Simulation summary

| Crystal | Space group | System | expt. | Functional | Remark | Result |
|---|---|---|---|---|---|---|
| Hf₂Se₄BrCl₃ | P1, No. 1 | - | - | HSE06+D3(BJ) | - | hole mass (harmonic mean over directions) 2.383 m_e; highest zone-centre vibration of the computed cell 329.8 cm⁻¹; energy of mixing from HfSe2Cl2 and HfSe2Br2 in the P-1 structure 0.640 meV/atom |
| Mn₂Er₂O₇ pyrochlore | - | - | - | r2SCAN+U | - | net moment without 4f moments 6 μB per formula unit; magnetisation without 4f moments 0.59 T |
| scandium yttrium aluminum nitride (Sc₂YAl₂N₅) | R3m, No. 160 | (0001) biaxial strain, ε∥ = +3%, ε⊥ = 0 | - | PBEsol | without LO-TO splitting | highest zone-center phonon frequency 652 cm⁻¹ |
| L12 TiAl3 | Pm-3m | - | TiAl3 (I4/mmm): density = 3.371 g/cm³ (X-ray density) | r2SCAN | - | density 3.459 g/cm³; mean distance to the nearest neighbour 2.796 Å; mean distance from Ti to its 12 nearest neighbours 2.796 Å |
| thallium holmium sulfide (TlHoS₂) | R3̄m, No. 166 | - | - | r2SCAN+rVV10 | - | shear modulus 31.1 GPa; Young's modulus 78.4 GPa; Poisson ratio 0.26; density 7.09 g/cm³; hydrostatic bulk modulus 54.1 GPa; universal anisotropy index 0.62 |
| Cr₂Ba₃SbO₉ | Ama2, No. 40 | - | - | r2SCAN+U | - | effective density of valence states at 300 K 4.2e+20 per cm³; distance to the next valence band of its spin 0.00 eV; distance to the valence top of the other spin 0.83 eV |
| MgPb₃Se₂Te₂ | R3m, No. 160 | ε_biax = +2% in the (101̄0) plane | - | DSH+SOC | - | theoretical smallest direct gap 0.662 eV |
| Ba₅Pd₂Ag intermetallic | I4/mcm, No. 140 | - | - | r2SCAN | - | elastic constant (C11) 35.7 GPa; elastic constant (C12) 16.0 GPa; elastic constant (C13) 14.0 GPa; elastic constant (C33) 32.2 GPa; elastic constant (C44) 5.9 GPa; elastic constant (C66) 10.2 GPa |
| Y₃Co₈Sn₄ intermetallic | P6₃mc, No. 186 | - | - | r2SCAN | - | density 7.86 g/cm³; energy above competing phases 83 meV/atom; cohesive energy 4.49 eV/atom; states at Fermi level 0.56 per eV per atom |
| potassium neptunium vanadium selenide (K₃Np₂VSe₆) | C2/m, No. 12 | - | - | r2SCAN+rVV10 | - | site moments (V) 2.47 μB |
| SnCdSbP | Cc, No. 9 | point defect C_P | - | HSE06 | - | transition level above valence band (0/-1) 0.02 eV; transition level below conduction band (0/-1) 0.57 eV |
| lanthanum zinc aluminum oxide (LaZnAl₁₁O₁₉) | P6₃mc, No. 186 | temperature: 600 K | - | r2SCAN | - | lattice thermal conductivity within one 100 nm grain (a) 4.0 W/(m K); lattice thermal conductivity within one 100 nm grain (b) 4.0 W/(m K); lattice thermal conductivity within one 100 nm grain (c) 2.7 W/(m K) |
| rubidium lithium protactinium selenide (RbLiPaSe₃) | Cmcm, No. 63 | - | - | r2SCAN+rVV10 | - | net magnetic moment 0.0 μB per atom |
| KLiThTe3 | P21/m | - | - | r2SCAN+rVV10 | - | energy above hull 15 meV/atom; cohesive energy 4.11 eV/atom; density 5.14 g/cm³; formation energy with spin-orbit coupling -1.368 eV/atom |
| calcium lanthanum titanium oxide (CaLa₂TiO₆) | P2₁/c, No. 14 | temperature: 300 K | - | r2SCAN | - | lattice thermal conductivity 2.9 W/(m K); isotopically pure lattice thermal conductivity 2.9 W/(m K); lattice thermal conductivity in 100 nm grains 2.1 W/(m K); lattice thermal diffusivity 1.1 mm²/s; isochoric heat capacity 2.49 MJ/(m³ K); heat capacity weighted anharmonic linewidth percent of frequency 3.9 |
| magnesium cadmium telluride (MgCd₄Te₅) | I4̄m2, No. 119 | - | - | HSE06 | - | formation energy -0.7 eV per atom |
| NF₇C | R3m, No. 160 | - | - | the Bethe-Salpeter equation for an X-ray absorption spectrum (on r2SCAN's bands) | - | cross-section at the first peak of the N K edge by the Bethe-Salpeter equation 25.7 Mb |
| Li₃NaB₂F₁₀ | C2/m, No. 12 | ε_biax = -0.5% in the (001) plane | - | HSE06 | - | lattice constant a 12.84 Å; lattice constant b 5.325 Å; density 2.412 g/cm³; mean distance to the nearest neighbour 1.609 Å; shortest distance from F to its first shell of neighbours 1.392 Å; longest distance from F to its first shell of neighbours 1.965 Å |
| Zr₂PdGa intermetallic | P4/mmm, No. 123 | - | - | r2SCAN | - | interband ε2 (3 eV) 10; interband ε2 (5 eV) 8.5 |
| titanium copper aluminum nitride (Ti₄CuAlN₂) | P6̄m2, No. 187 | - | - | r2SCAN | - | field gradient Vzz (Cu) -6.58 ×10²¹ V/m²; field gradient's asymmetry (Cu) 0.00; quadrupole coupling size (Cu) 35.0 MHz; highest NQR line (Cu) 17.5 MHz; field gradient Vzz (Al) -4.01 ×10²¹ V/m²; field gradient's asymmetry (Al) 0.00 |
| Rb₂CsAsS₄ | I4̄2m, No. 121 | - | - | r2SCAN+rVV10 shifted to the HSE06 gap | - | refractive index at 589 nm (across c) 1.92; refractive index at 589 nm (along c) 1.90 |
| C₁₂H₁₄I₂N₂O₈ | P1̄, No. 2 | - | - | r2SCAN+rVV10 shifted to the HSE06 gap | - | refractive index at long wavelengths 1.75; electronic permittivity 3.07; refractive index at 589 nm 1.79; birefringence at long wavelengths 0.196; birefringence at 589 nm 0.217; Abbe number 27 |
| F4̄3m GaAs(110) with a Cmm2 V₂MoO₈(010) overlayer | - | - | - | r2SCAN+rVV10 | - | shortest distance across 1.82 Å |
| L10 FePd | P4/mmm | spins up-up-down | - | PBEsol | - | theoretical band gap 0.0 eV |